Simulation summary

Calculations on Sc2Ru6BC (Fm-3m) with r2SCAN meta-GGA yield a density of states at the Fermi level of 0.90 per eV per atom.
Calculations on HfZr3Pd2 (P4mm) with optB86b-vdW yield an electronic DOS in a window of about ±0.4 eV centered on the Fermi energy of 0.730 states/eV per atom.